- Zr4CoN5 (I4/m), ferromagnetic (001) sheets with alternating magnetization: r2SCAN+rVV10 magnetization M 0.0 μB per atom
- CuKS (Pnma): r2SCANh magnetization M 0.0 μB per atom
- Ag2Mn3Rh (Pm): r²SCAN magnetization M 0.7 μB per atom
- AlCuFrF6 (Imma): r²SCAN magnetization M 0.0 μB per atom
- Ir2MnGe (Fm-3m): PBEsol+SOC magnetization M 1.2 μB per atom
- Bi3Ga4As (P-43m): r2SCAN+rVV10 magnetization M 0.0 μB per atom
- FeCo2Sb (I4/mmm), -1% biaxial strain in the (001) plane: GGA-PBEsol magnetization M 1.1 μB per atom
- Y7As3Se6 (C2/m): r²SCAN magnetization M 0.0 μB per atom